We ran PET-OMat-S (machine-learned potential) on SrRhZn in P-6m2, #187 and found that its unit cell volume is 71.27 Å³ and its number of formula units Z is 1.

When ordered HfGe0.5Si0.5S in P-4m2, #115 is calculated with PET-OMat-S (machine-learned potential), the unit cell volume is 102.5 Å³ and the number of atoms in the cell is 6.

We ran PBEsol on dicopper tin trisulfide (Cu2SnS3) in Cm, #8 (remark: doubtful: it relaxed to a cell whose proportions differ from the given one's by over 8%) and found that its unit cell volume (Z = 2) is 235.8 Å³.

We ran PET-OMat-S (machine-learned potential) on Mo4N3 in I4/mmm, #139 and found that its unit cell volume (Z = 2) is 154.4 Å³.

We ran PBEsol on chalcopyrite zinc tin arsenide in I-42d, #122 and found that its unit cell volume (Z = 4) is 401.4 Å³.

We ran mBEEF on Nb2Re3 in C2/m, #12 and found that its unit cell volume is 153.5 Å³ and its number of formula units Z is 2.

We ran r²SCAN on NbMnGe in P4/nmm and found that its unit cell volume is 89.88 Å³ and its number of atoms in the cell is 6.

When MgZnCdHgTe4 in I-4 is calculated with r²SCAN, the unit cell volume (16 atoms) is 528.0 Å³.

When Ir2InBi2 in P63/mmc is calculated with r²SCAN, the unit cell volume is 228.1 Å³ and the number of atoms in the cell is 10.

When NbMoN2 in P-3m1 is calculated with MACE-MPA-0 (machine-learned potential), the unit cell volume (Z = 1) is 41.83 Å³.

When Sc2Ti2O7 in C2/m is calculated with LDA+U, the unit cell volume (22 atoms) is 284.2 Å³.

When LaSbTe in P4/nmm, #129 is calculated with LDA, the unit cell volume is 175.9 Å³ and the number of atoms in the cell is 6.

We ran r²SCAN on Ba4Zn3Ge5 in P-6m2, #187 and found that its unit cell volume (Z = 1) is 333.8 Å³.

We ran PBE on Zn5SeTe4 in C2/m and found that its unit cell volume is 464.6 Å³, its number of formula units Z is 2 and its volume per atom is 23.23 Å³.

When PtCu3 in I4/mmm, #139 is calculated with PBEsol, the unit cell volume (16 atoms) is 197.6 Å³ and the volume per atom is 12.35 Å³.

We ran r²SCAN on MgZnSn2O6 in R3, #146 and found that its unit cell volume (hexagonal axes) is 340.5 Å³ and its number of formula units Z is 3.